Calculated properties

Task: estimate the HSE06 result for TiTeSe4 (space group P2/m).
Answer: computed band-gap energy 0.53 eV

Task: estimate the r²SCAN result for YSi3 (space group Cmcm).
Answer: elastic constant C11 148 GPa, elastic constant C12 55.9 GPa, elastic constant C13 52.7 GPa, elastic constant C22 167 GPa, elastic constant C23 49.1 GPa and elastic constant C33 192 GPa

Task: estimate the r²SCAN result for MgCuIn2 (space group Cmcm).
Answer: main component Vzz of the EFG tensor at Mg -1.20 ×10²¹ V/m², electric field gradient asymmetry η at the magnesium nucleus 0.93, magnitude of CQ(Mg) 5.79 MHz, highest nuclear quadrupole resonance frequency of magnesium 1.55 MHz, main component Vzz of the EFG tensor at Cu -0.50 ×10²¹ V/m² and electric field gradient asymmetry η at the copper nucleus 0.81

Q: What does r²SCAN give for IrPdGa2 (space group P4/mmm)?
A: The per-atom electron population of the occupied Ga(4p) states is 2.1 and the centroid of the occupied Ga 4p PDOS (EF = 0) is -4.96 eV.

Task: estimate the r²SCAN result for CuFeAlS4 (space group P4122).
Answer: plasma frequency ωp 0.34 eV, vF,rms 1.24 ×10⁵ m/s, ρ0 × λ 587 ×10⁻¹⁶ Ω m², minimum plasma energy ħω_p 0.32 eV, largest intraband plasma frequency 0.38 eV and electrical resistivity times electron mean free path (ρ·λ) for transport along the best axis 476 ×10⁻¹⁶ Ω m²

Q: What does r2SCAN+rVV10 with HSE06 band edges give for a Mg interstitial in NiAs-type magnesium telluride (under the most favorable growth conditions for the defect) (remark: further charges may be stable)?
A: The formation energy with the Fermi level at midgap is 0.51 eV.

Q: What does r²SCAN give for YCo3Ge2 (space group P6/mmm)?
A: The average net Bader charge per Y atom is 1.73 e, the average net Bader charge per Co atom is -0.40 e and the average net Bader charge per Ge atom is -0.27 e.

Task: estimate the Boltzmann equation in PET-MAD, on a structure that the potential relaxed and DFT didn't result for Sr3ScB3O9 (space group R-3) (temperature: 300).
Answer: off-diagonal share of the lattice thermal conductivity at 300 K in an MLIP-based BTE calculation 23.54 %, relative weight of the four-phonon channel in the scattering of phonons that carry heat, from MLIP-based Boltzmann transport at 300 K 4.5 %, thermal-conductivity-weighted median phonon mean free path at 300 K from the BTE with a machine-learning interatomic potential 13.3 nm, phonon thermal conductivity along a at 300 K from the BTE with MLIP force constants 1.68 W/m-K, lattice thermal conductivity κb at 300 K from BTE calculations with an ML potential 1.68 W/m-K and phonon thermal conductivity along the c axis at 300 K from the BTE with an ML potential 2.19 W/m-K

Task: estimate the HISS result for a thin film exposing the (100) face of RuCuAl4 (thickness ≈ 12 Å).
Answer: workfunction 4.33 eV

Task: estimate the r2SCAN + spin-orbit coupling result for NiRh2Ir3 (space group C2/c).
Answer: spin-only magnetisation 0.24 T

Task: estimate the r2SCAN with HSE06 band edges result for a La substitutional on Ca in CaCuP (space group P63/mmc) (under the most favorable growth conditions for the defect).
Answer: formation energy E_f of the defect with charge +1 for a Fermi level at the top of the valence band 0.57 eV and formation energy E_f of the defect with charge 0 for a Fermi level at the top of the valence band 0.81 eV

Task: estimate the r²SCAN result for Zr3Ag2Zn (space group P4/mmm).
Answer: reflectance at a wavelength of 450 nm 47 %, reflectance at a wavelength of 550 nm 54 %, reflectance at a wavelength of 633 nm 57 % and reflectance at a wavelength of 650 nm 58 %

Task: estimate the r2SCAN with HSE06 band edges result for Er3Si5/Si(110), with La segregated at the interface (remark: this method failed its lab check; 4f levels left out).
Answer: electron barrier height 0.69 eV and hole barrier height 0.43 eV

Task: estimate the r²SCAN result for Ti2TaNb (space group P4/mmm).
Answer: absolute local spin moment on Ti including SOC 0.95 μ_B

Q: What does r2SCAN+DMFT at 600 K with a fixed double counting give for ZrFe4Si2 (space group Pnnm)?
A: The magnetic-ion contribution to the states at the poorer edge of the DMFT gap (0 if there is no gap or a wide band sets it) is 0.00 % and the DMFT lasting moment m averaged over the Fe sites is 1.00 μ_B.

Task: estimate the r2SCAN+rVV10 result for Y4PTeSe2 (space group P2/m).
Answer: average Bader volume of Y 16.1 Å^3, average Bader volume of P 31.4 Å^3, average Bader volume of Te 37.8 Å^3 and average Bader volume of Se 32.5 Å^3